DFT results

Cu2MgSnSe4 (space group No. 121) | PET-OMAD-S+D3(BJ) (machine-learned potential) | unit-cell volume (Z = 2): 364.1 Å³
La4NiPdSn8 (space group No. 8) | MACE-MPA-0 (machine-learned potential) | unit cell volume (Z = 2): 754.5 Å³
CsBr3 (space group No. 62) | r2SCAN+rVV10 | unit cell volume: 606.2 Å³ | number of atoms in the cell: 16
Rb2P3N3 (space group No. 69) | OFR2 | volume of the conventional unit cell (32 atoms): 770.9 Å³
Sr2CaMgF8 (space group I4/mmm) | PET-MAD-S 1.6 (machine-learned potential) | unit cell volume: 333.3 Å³ | number of atoms in the cell: 24
Cu2SiTe3 (space group No. 8) | hybrid DFT (HSE06) | unit cell volume (12 atoms): 315.7 Å³
Ti3Ru2 (space group No. 123) | DFT (r2SCAN) | unit cell volume: 149.4 Å³ | number of atoms in the cell: 10
Au3Ag2In2Sb3 (space group No. 6) | DFT (PBEsol) | volume of the conventional unit cell: 223.5 Å³ | number of atoms in the cell: 10